formula	symmetry	system	functional	remark	result
trigonal MgRu2O6	P321, #150	at 300 K	r2SCAN meta-GGA	-	cubic anharmonicity of the forces at classical thermal amplitudes as a percentage of the harmonic term 15; Γ_4ph as a percentage of Γ_total for heat-carrying phonons 2; Wigner coherence term as a percentage of total κL 4
Cd2HgZnTe4	P-4m2	-	DFT-LDA	without LO-TO splitting	ω_max(Γ) 181 cm^-1